First-principles data

formula; space group; method; result
ordered Hf0.75Ti0.25S2; P2/m, monoclinic; PBE+D3(BJ); "cell volume V 249.6 Å³; number of atoms in the cell 12"
MgSc2Te4; R-3m, rhombohedral; r2SCAN+D3(BJ); cell volume V (hexagonal axes, Z = 3) 604.4 Å³
orthorhombic PdGe; -; GGA-PBE; cell volume V (8 atoms) 132.7 Å³
Fe2Co4BeAs; P4/mmm, tetragonal; r²SCAN; cell volume V (8 atoms) 86.80 Å³
Ir2CoAl3; P4/mmm; MS0; "cell volume V (6 atoms) 76.04 Å³; volume per atom 12.67 Å³"
Cs2SnGeBr6; Amm2, orthorhombic; r2SCAN+rVV10; cell volume V (20 atoms) 733.6 Å³
Ca3AsClBr2; P4/mmm, tetragonal; HSE; "cell volume V (Z = 1) 204.1 Å³; volume per atom 29.15 Å³"
CsAt; Pm-3m, cubic; HSE; "cell volume V 106.5 Å³; number of formula units Z 1"
LaBeB5; P4mm, tetragonal; r2SCAN+rVV10; "cell volume V 77.00 Å³; number of atoms in the cell 7; volume per atom 11.00 Å³"
La2S3; C2/c, monoclinic; r²SCAN; "cell volume V 630.0 Å³; number of atoms in the cell 20"
D022-TiGa3; -; LDA; "cell volume V 118.6 Å³; number of atoms in the cell 8"
CaZn3Cu2; P6/mmm; GGA-PBEsol; "cell volume V 95.29 Å³; number of formula units Z 1; volume per atom 15.88 Å³"
MnFe3Al2; Cmmm, orthorhombic; GGA-PBEsol; cell volume V (12 atoms) 132.6 Å³
TiMoN2; Pmm2; OFR2; "cell volume V 38.80 Å³; number of atoms in the cell 4"
ScCr4C4; I4/m; SevenNet-0 (machine-learned potential); cell volume V (18 atoms) 183.0 Å³
LiPdCd2; Fm-3m, cubic; r²SCAN; "cell volume V 272.6 Å³; number of atoms in the cell 16; volume per atom 17.04 Å³"
C26H8Cl2F14N2O4; P-1, triclinic; HSE06+D3(BJ); cell volume V (Z = 1) 658.5 Å³
α-quartz SiO2; P3221, trigonal; non-SCC DFTB (tight binding); "cell volume V 110.7 Å³; number of formula units Z 3"
Sr2Mn2O5; Pbam; r²SCAN; "cell volume V 224.3 Å³; number of formula units Z 2; volume per atom 12.46 Å³"
Al6Te2Se3S; P3m1, trigonal; r2SCAN+D3(BJ); cell volume V (12 atoms) 315.6 Å³
V5Ag; Cmmm; SOGGA11; "cell volume V 177.9 Å³; number of formula units Z 2"
In5AlN3Sb3; Amm2, orthorhombic; BEEF-vdW; cell volume V (24 atoms) 529.9 Å³
Pd5AuIn2; I4/mmm; optB88-vdW; cell volume V (Z = 2) 268.1 Å³
B1 LiCl; -; PBE+D3; "cell volume V 131.3 Å³; number of atoms in the cell 8"
SnZnS2; P-3m1; GGA-PBEsol; "cell volume V 78.94 Å³; number of atoms in the cell 4"
ordered PtGe0.5Sn0.5; Fdd2, orthorhombic; PET-OMat-S (machine-learned potential); cell volume V (64 atoms) 1224 Å³
Nb3Co; Fm-3m, cubic; GGA-PBEsol; "cell volume V 248.0 Å³; number of atoms in the cell 16"
HfZr3S8; C2/c; GGA-PBE; "cell volume V 1008 Å³; number of formula units Z 4"
Au3Zn; Pm-3m, cubic; GGA-PBE; "cell volume V 69.30 Å³; number of atoms in the cell 4"
Mg2Cd4Se5Te; P3m1; r2SCAN+SOC; "cell volume V 348.7 Å³; number of formula units Z 1"
VSiC2; R-3m, rhombohedral; r²SCAN; cell volume V (hexagonal axes, Z = 3) 103.8 Å³
CaSnTe2; P4/mmm, tetragonal; r2SCAN+rVV10; "cell volume V (Z = 3) 384.2 Å³; volume per atom 32.02 Å³"